First-principles data

Task: estimate the r²SCAN result for BaAgGa6 [No. 123].
Answer: formation energy -0.32 eV/atom

Task: estimate the r2SCAN+rVV10 result for Zn3NiTe5 [No. 6] (non-spin-polarized).
Answer: formation energy -0.37 eV/atom

Q: What does r2SCAN+rVV10 give for MgCdTe2 [R3m]?
A: The formation energy is -0.77 eV/atom.

Task: estimate the r2SCAN+U result for beta-CoO2H.
Answer: formation energy -1.19 eV/atom